{"compound": "Rb3HoAc2Te6", "space_group": "C2/m", "method": "HSE06", "remark": "4f levels left out", "calculated lowest direct bandgap [eV]": 2.74}
{"compound": "C2Cl2FNS", "space_group": "P212121", "system": "+3.6% (001) biaxial strain, out-of-plane dimension fixed", "method": "LDA", "remark": "doubtful: the differences between the cells may be largely numerical noise or rounding", "CBM effective mass [mₑ]": 3.30}